Within r²SCAN shifted to the HSE06 gap, wadeite-type Rb2SnSi3O9 is found to have a refractive index at long wavelengths of 1.61, an electronic permittivity of 2.60, a refractive index at 589 nm of 1.62, a birefringence at long wavelengths of 0.008, a birefringence at 589 nm of 0.008 and a Abbe number of 74. Within r²SCAN shifted to the HSE06 gap, Ba(NH3)(BH4)2 in Pnma is found to have a refractive index at long wavelengths of 1.62, an electronic permittivity of 2.61, a refractive index at 589 nm of 1.64, a birefringence at long wavelengths of 0.003, a birefringence at 589 nm of 0.004 and a Abbe number of 49. Within r²SCAN shifted to the HSE06 gap, tetragonal K4PaPu3O12 in I4/mmm, tetragonal is found to have a refractive index at long wavelengths of 2.11, an electronic permittivity of 4.46, a refractive index at 589 nm of 2.23, a birefringence at long wavelengths of 0.086, a birefringence at 589 nm of 0.210 and an onset of direct absorption at 1 per μm of 2.75 eV. Within r²SCAN shifted to the HSE06 gap, trigonal GeSi3O8 in P3221, trigonal is found to have a refractive index at long wavelengths of 1.56, an electronic permittivity of 2.43, a refractive index at 589 nm of 1.57, a birefringence at long wavelengths of 0.005, a birefringence at 589 nm of 0.005 and a Abbe number of 81. triclinic C20H18N2O6 in P-1, triclinic was studied in r²SCAN+rVV10 shifted to the HSE06 gap, where its refractive index at long wavelengths equals 2.21, its electronic permittivity equals 4.87, its refractive index at 589 nm equals 1.88, its birefringence at long wavelengths equals 0.685, its birefringence at 589 nm equals 1.420 and its onset of direct absorption at 1 per μm equals 0.83 eV. Within r²SCAN+rVV10 shifted to the HSE06 gap, orthorhombic Na2MgTe2 in Ibam, orthorhombic is found to have a refractive index at long wavelengths of 2.23, an electronic permittivity of 4.98, a refractive index at 589 nm of 2.39, a birefringence at long wavelengths of 0.046, a birefringence at 589 nm of 0.059 and a Abbe number of 10. Ba2GaSbO in P21/m was studied in r²SCAN+rVV10 shifted to the HSE06 gap, where its refractive index at long wavelengths equals 3.20, its electronic permittivity equals 10.2, its refractive index at 589 nm equals 3.54, its birefringence at long wavelengths equals 0.589, its birefringence at 589 nm equals 1.379 and its onset of direct absorption at 1 per μm equals 0.70 eV. hexagonal RbCaP3O9 in P-6c2, hexagonal was studied in r²SCAN shifted to the HSE06 gap, where its refractive index at long wavelengths equals 1.52, its electronic permittivity equals 2.32, its refractive index at 589 nm equals 1.53, its birefringence at long wavelengths equals 0.025, its birefringence at 589 nm equals 0.026 and its Abbe number equals 82. Within r²SCAN+rVV10 shifted to the HSE06 gap, monoclinic potassium tetrabromozincate (K2ZnBr4) in P21, monoclinic is found to have a refractive index at long wavelengths of 1.72, an electronic permittivity of 2.95, a refractive index at 589 nm of 1.75, a birefringence at long wavelengths of 0.010, a birefringence at 589 nm of 0.010 and a Abbe number of 35. Within r²SCAN shifted to the HSE06 gap, tetragonal Li4TiSe4 in I-42m, tetragonal is found to have a refractive index at long wavelengths of 2.18, an electronic permittivity of 4.74, a refractive index at 589 nm of 2.33, a birefringence at long wavelengths of 0.001, a birefringence at 589 nm of 0.006 and a Abbe number of 9.1. Within r²SCAN shifted to the HSE06 gap, orthorhombic InSb(P2O7)2 in Pna21, orthorhombic is found to have a refractive index at long wavelengths of 1.64, an electronic permittivity of 2.67, a refractive index at 589 nm of 1.65, a birefringence at long wavelengths of 0.002, a birefringence at 589 nm of 0.003 and a Abbe number of 62. monoclinic K2ZrTe3 in P21/c, monoclinic was studied in r²SCAN+rVV10 shifted to the HSE06 gap, where its refractive index at long wavelengths equals 3.22, its electronic permittivity equals 10.4, its refractive index at 589 nm equals 3.34, its birefringence at long wavelengths equals 1.432, its birefringence at 589 nm equals 0.186 and its onset of direct absorption at 1 per μm equals 0.73 eV. Rb3Li2RhF9 in P-3m1 was studied in r²SCAN shifted to the HSE06 gap, where its refractive index at long wavelengths equals 1.55, its electronic permittivity equals 2.40, its refractive index at 589 nm equals 1.59, its birefringence at long wavelengths equals 0.001, its birefringence at 589 nm equals 0.027 and its onset of direct absorption at 1 per μm equals 2.36 eV. triclinic Pu2Te4O11Cl2 in P-1, triclinic was studied in r²SCAN shifted to the HSE06 gap, where its refractive index at long wavelengths equals 2.01, its electronic permittivity equals 4.04, its refractive index at 589 nm equals 2.07, its birefringence at long wavelengths equals 0.158, its birefringence at 589 nm equals 0.184 and its Abbe number equals 19. Within r²SCAN+rVV10 shifted to the HSE06 gap, RbTlZrS3 in P21/m is found to have a refractive index at long wavelengths of 2.54, an electronic permittivity of 6.48, a refractive index at 589 nm of 2.86, a birefringence at long wavelengths of 0.215, a birefringence at 589 nm of 0.307 and an onset of direct absorption at 1 per μm of 2.13 eV. Within r²SCAN+rVV10 shifted to the HSE06 gap, monoclinic KSe3 in C2, monoclinic is found to have a refractive index at long wavelengths of 2.74, an electronic permittivity of 7.50, a refractive index at 589 nm of 3.44, a birefringence at long wavelengths of 0.884, a birefringence at 589 nm of 2.031 and an onset of direct absorption at 1 per μm of 1.22 eV. Within r²SCAN shifted to the HSE06 gap, SrO2 in C2/c is found to have a refractive index at long wavelengths of 1.72, an electronic permittivity of 2.95, a refractive index at 589 nm of 1.74, a birefringence at long wavelengths of 0.171, a birefringence at 589 nm of 0.182 and a Abbe number of 50. Within r²SCAN shifted to the HSE06 gap, PbLa3VO8 in Cmcm is found to have a refractive index at long wavelengths of 2.09, an electronic permittivity of 4.38, a refractive index at 589 nm of 2.15, a birefringence at long wavelengths of 0.018, a birefringence at 589 nm of 0.026 and a Abbe number of 26. Within r²SCAN shifted to the HSE06 gap, zinc oxide (ZnO) is found to have a refractive index at long wavelengths of 1.94, an electronic permittivity of 3.77, a refractive index at 589 nm of 2.05, a birefringence at long wavelengths of 0.010, a birefringence at 589 nm of 0.004 and an onset of direct absorption at 1 per μm of 2.55 eV. Measurements on ZnO (P63mc) find a refractive index of 2.02, an electronic permittivity of 3.73 (wurtzite, 300 K, square of refractive index) and a size of the birefringence of 0.016 (zincite, at 589 nm, natural crystal, 99.63% ZnO). Within r²SCAN+rVV10 shifted to the HSE06 gap, orthorhombic CsAgUTe3 in Cmcm, orthorhombic is found to have a refractive index at long wavelengths of 2.63, an electronic permittivity of 6.94, a refractive index at 589 nm of 2.67, a birefringence at long wavelengths of 0.353, a birefringence at 589 nm of 0.215 and an onset of direct absorption at 1 per μm of 1.89 eV. orthorhombic Nd3FeO6 in Cmc21, orthorhombic was studied in r²SCAN+U shifted to the HSE06 gap, where its refractive index at long wavelengths equals 1.99, its electronic permittivity equals 3.96, its refractive index at 589 nm equals 2.03, its birefringence at long wavelengths equals 0.030, its birefringence at 589 nm equals 0.033 and its Abbe number equals 33. Within r²SCAN+rVV10 shifted to the HSE06 gap, monoclinic KPrGeS4 in P21, monoclinic is found to have a refractive index at long wavelengths of 2.21, an electronic permittivity of 4.88, a refractive index at 589 nm of 2.30, a birefringence at long wavelengths of 0.084, a birefringence at 589 nm of 0.103 and a Abbe number of 18. monoclinic K3GeSe3 in C2/m, monoclinic was studied in r²SCAN+rVV10 shifted to the HSE06 gap, where its refractive index at long wavelengths equals 2.10, its electronic permittivity equals 4.43, its refractive index at 589 nm equals 2.24, its birefringence at long wavelengths equals 0.062, its birefringence at 589 nm equals 0.031 and its Abbe number equals 9.2. monoclinic C18H16N4Pt in C2/c, monoclinic was studied in r²SCAN+rVV10 shifted to the HSE06 gap, where its refractive index at long wavelengths equals 1.91, its electronic permittivity equals 3.64, its refractive index at 589 nm equals 1.99, its birefringence at long wavelengths equals 0.303, its birefringence at 589 nm equals 0.392 and its Abbe number equals 14.